Calculated properties

MACE-MPA-0 (machine-learned potential) predicts that CdHgZn₂Se₄ in Pm, monoclinic has a unit cell volume (8 atoms) of 216.0 Å³.

SevenNet-0 (machine-learned potential) predicts that hexagonal La₂O₃ in P3̄m1, trigonal has a volume of the unit cell (Z = 1) of 83.08 Å³.

DFT-r2SCAN predicts that Li2SrNpSe4 in P2/m has a volume of the unit cell (8 atoms) of 200.4 Å³ and a volume per atom of 25.05 Å³.

DFT-HSE06 predicts that half-Heusler ErNiSb has a cell volume V of 247.7 Å³, a number of formula units Z of 4 and a volume per atom of 20.64 Å³.

PET-MAD-S 1.6 (machine-learned potential) gives Pb₄CdS₅ in R3̄m, rhombohedral a unit cell volume (hexagonal axes) of 759.7 Å³ and a number of atoms in the cell of 30.

DFT-PBEsol predicts that HfTi₄N₅ in Immm, orthorhombic has a unit cell volume of 195.4 Å³ and a number of formula units Z of 2.

DFT-r2SCAN predicts that YSi2 in P6/mmm has a volume of the conventional unit cell (3 atoms) of 57.30 Å³.

MACE-MPA-0 (machine-learned potential) gives Fe₃PtPdNi in Amm2, orthorhombic a unit cell volume (12 atoms) of 159.1 Å³.

r2SCAN+rVV10 gives CdTe a unit cell volume (8 atoms) of 278.4 Å³ and a volume per atom of 34.80 Å³.

DFT-r2SCAN gives hexagonal GeO₂ a cell volume V (9 atoms) of 122.3 Å³.

DFT-PBEsol gives W3MoO12 in P4mm a volume of the unit cell (16 atoms) of 223.0 Å³.

MACE-MPA-0 (machine-learned potential) predicts that Hf₂SnGeO₈ in I4̄m2, tetragonal has a unit cell volume of 304.3 Å³, a number of atoms in the cell of 24 and a volume per atom of 12.68 Å³.

DFT (LDA) gives K₂Te in Fm3̄m, cubic a unit cell volume (Z = 4) of 496.0 Å³.

OFR2 gives Hf₂Ga in I4/mcm, tetragonal a unit cell volume (12 atoms) of 229.4 Å³ and a volume per atom of 19.12 Å³.

vdW-DF2 predicts that Cu2HgSiSe4 in I-42m has a volume of the unit cell of 412.0 Å³ and a number of atoms in the cell of 16.

r2SCAN+rVV10 predicts that CuIn₃₂As₇P₂₄ in Cmm2, orthorhombic has a cell volume V of 3325 Å³ and a number of atoms in the cell of 128.

DFT-r2SCAN gives Au₂CdTe₂ in P2₁/m, monoclinic a volume of the unit cell (10 atoms) of 245.6 Å³.

r2SCAN+rVV10 gives C₁₀H₉CuN₂O₈ in P1̄, triclinic a conventional cell volume (Z = 2) of 541.8 Å³.

r2SCAN+rVV10 gives RbLiSn2 in P-1 a unit cell volume of 1045 Å³, a number of formula units Z of 8 and a volume per atom of 32.67 Å³.

SevenNet-0 (machine-learned potential) gives rock-salt ScSb a cell volume (Z = 4) of 206.8 Å³ and a volume per atom of 25.85 Å³.

DFT-PBE gives Ir₂P in Fm3̄m, cubic a cell volume V (Z = 4) of 174.4 Å³.

DFT-r2SCAN predicts that W₂Ru₅Co in Amm2, orthorhombic has a unit cell volume of 218.1 Å³ and a number of atoms in the cell of 16.

MACE-MPA-0 (machine-learned potential) predicts that CuGa₅O₈ in F4̄3m, cubic has a cell volume V of 602.0 Å³ and a number of atoms in the cell of 56.

DFT-r2SCAN predicts that Hf2CoAs in P21/m has a conventional cell volume (Z = 2) of 137.0 Å³.